First-principles data

| crystal | symmetry | case | functional | CBM spin splitting (G0W0, r²SCAN starting point) [eV] | quasiparticle spin splitting of the VB edge in r²SCAN-based G_0W_0 [eV] |
|---|---|---|---|---|---|
| HfNbO4 | I41md | start: r²SCAN | G0W0 from r²SCAN | 0.00 | 0.00 |